* C20H19N [P-1]: r2SCAN+rVV10 volume of the conventional unit cell 704.8 Å³, number of atoms in the cell 80
* rhombohedral Pb₃Hg₂S₃Te₂ [R3m]: r2SCAN volume of the conventional unit cell (hexagonal axes, Z = 3) 817.2 Å³
* rhombohedral KNbO3 [R3m]: HSE06 volume of the conventional unit cell (hexagonal axes, 15 atoms) 194.5 Å³
* tetragonal intermetallic Ca₂MgAg₄Al₃ [P4̄m2]: r2SCAN volume of the conventional unit cell (10 atoms) 213.5 Å³, volume per atom 21.35 Å³
* tetragonal strontium nickel molybdenum oxide (Sr₂NiMoO₆) [I4/m]: r2SCAN+U volume of the conventional unit cell 244.0 Å³, number of atoms in the cell 20
* rhombohedral V₄WC₄N [R3̄m]: GFN1-xTB (tight binding) volume of the conventional unit cell (hexagonal axes) 263.3 Å³, number of formula units Z 3, volume per atom 8.778 Å³
* rhombohedral aluminum germanide (Al₆Ge₅) [R3̄c]: r2SCANh volume of the conventional unit cell (hexagonal axes) 1319 Å³, number of formula units Z 6, volume per atom 19.99 Å³
* In5GaP5Bi [Pmm2]: PBEsol volume of the conventional unit cell (12 atoms) 314.8 Å³
* CoAl [Cm]: rev-vdW-DF2 volume of the conventional unit cell (Z = 6) 142.8 Å³
* triclinic bismuth cobalt oxide (BiCo₃O₆) [P1]: r2SCAN+U volume of the conventional unit cell (Z = 1) 111.2 Å³
* orthorhombic lead ruthenium oxide (Pb₂Ru₂O₇) [Ima2]: r2SCAN volume of the conventional unit cell 571.1 Å³, number of atoms in the cell 44
* rhombohedral tantalum vanadium nitride (Ta₂VN₃) [R32]: HSE06 volume of the conventional unit cell (hexagonal axes) 179.4 Å³, number of formula units Z 3